First-principles data

We ran r2SCAN+rVV10 on a hexagonal Ru(10-10)/cubic TiNiSn(100) stack and found that its shortest nearest-neighbour distance across the interface is 2.24 Å and its interface dipole barrier is 0.517 eV. When a hexagonal Ti(10-11)/tetragonal InGaP2(100) [zincblende (110)] stack is calculated with r2SCAN+rVV10, the shortest nearest-neighbour distance across the interface is 2.40 Å and the interface dipole barrier is -0.567 eV. We ran r2SCAN+rVV10 on a rhombohedral As(0001)/hexagonal Si3N4(0001) stack and found that its shortest nearest-neighbour distance across the interface is 1.90 Å and its interface dipole barrier is -0.90 eV. When a cubic LuMg(110)/monoclinic Pd5B2(100) stack is calculated with r2SCAN+rVV10, the shortest nearest-neighbour distance across the interface is 2.54 Å. We ran r2SCAN+rVV10 on a cubic InAs(100)/cubic GaSb(100) stack, lattice match 2 and found that its smallest atom-to-atom distance between the two slabs is 2.50 Å. We ran r2SCAN+rVV10 on Fm-3m Al(110) on P-6m2 InSe(0001) and found that its shortest nearest-neighbour distance across the interface is 2.85 Å and its interface dipole barrier is -0.08 eV. We ran r2SCAN+rVV10 on an antiperovskite Ti3AlN(100)/orthorhombic Rb2PtS2(001) stack and found that its shortest nearest-neighbour distance across the interface is 3.04 Å and its interface dipole barrier is 1.95 eV. When a cubic YZn(111)/rhombohedral ZnTiO3(0001) stack is calculated with r2SCAN+rVV10, the shortest nearest-neighbour distance across the interface is 2.32 Å and the interface dipole barrier is -0.63 eV.